{"compound": "KNbO3", "space_group": "R-3", "method": "r2SCAN+D3(BJ)", "cell volume (hexagonal axes, Z = 6) [Å³]": 449.4, "volume per atom [Å³]": 14.98}
{"compound": "RbVCl3", "space_group": "P63/mmc", "method": "r²SCAN", "cell volume [Å³]": 258.1, "number of atoms in the cell": 10, "volume per atom [Å³]": 25.81}
{"compound": "Be4Te3Se", "space_group": "Amm2", "method": "r²SCAN", "cell volume [Å³]": 356.1, "number of formula units Z": 2}
{"compound": "Li2VBiO6", "space_group": "No. 146", "method": "GGA-PBEsol", "cell volume (hexagonal axes) [Å³]": 330.4, "number of formula units Z": 3}
{"compound": "Nb6PdPt", "space_group": "No. 200", "method": "MACE-MPA-0 (machine-learned potential)", "cell volume [Å³]": 140.4, "number of formula units Z": 1}
{"compound": "buetschliite (K2Ca(CO3)2)", "method": "HSE", "cell volume (hexagonal axes) [Å³]": 463.0, "number of atoms in the cell": 33}
{"compound": "K2CdZnF6", "space_group": "No. 123", "method": "r²SCAN", "cell volume [Å³]": 150.1, "number of formula units Z": 1}
{"compound": "B2 TiOs", "method": "TPSS", "cell volume (2 atoms) [Å³]": 29.18}
{"compound": "KTlS", "space_group": "No. 11", "method": "SevenNet-0 (machine-learned potential)", "cell volume (6 atoms) [Å³]": 207.8, "volume per atom [Å³]": 34.63}
{"compound": "TiSiO4 (titanium orthosilicate)", "space_group": "No. 5", "method": "GGA-PBEsol", "cell volume (24 atoms) [Å³]": 449.1}
{"compound": "Cd3S2Se", "space_group": "No. 119", "method": "LDA", "cell volume [Å³]": 304.9, "number of atoms in the cell": 12}
{"compound": "SrRu2Ge2", "space_group": "No. 139", "method": "SOGGA", "cell volume (10 atoms) [Å³]": 185.4}
{"compound": "Pt3Ag5", "space_group": "No. 65", "method": "PET-MAD-S 1.6 (machine-learned potential)", "cell volume (Z = 2) [Å³]": 262.9}
{"compound": "KRbLaYTe2S2", "space_group": "No. 10", "method": "r²SCAN", "cell volume [Å³]": 272.4, "number of atoms in the cell": 8}
{"compound": "TaNb3TiN5", "space_group": "No. 156", "method": "GGA-PBEsol", "cell volume (Z = 1) [Å³]": 104.3}
{"compound": "CoTe", "space_group": "P63/mmc", "method": "HSE", "cell volume (Z = 2) [Å³]": 68.37}